{"compound": "hexagonal ScH₂Cl", "space_group": "P6/mmm, No. 191", "method": "PET-OMat-S (machine-learned potential)", "unit-cell volume (Z = 1) [Å³]": 54.50}